DFT (PBEsol) run on Hf2RuSi2 (No. 12), neutral missing Hf atom (VHf) (15-fold site), pure-element reservoirs, 30-atom supercell finished: formation energy = 4.22 eV
r2SCAN meta-GGA run on VCoPt2 (No. 139), neutral missing Co atom (Va_Co), at the Co-rich extreme finished: formation energy = 0.92 eV
MACE-MPA-0+D3(BJ) (machine-learned potential) run on LaYO3 (lanthanum yttriate) (No. 156), neutral missing O atom (VO) (3-fold site), pure-element reservoirs, 30-atom supercell finished: formation energy = 5.94 eV
r2SCAN meta-GGA run on triclinic bismuth orthoniobate, neutral missing O atom (VO), at the O-rich extreme finished: formation energy = 4.09 eV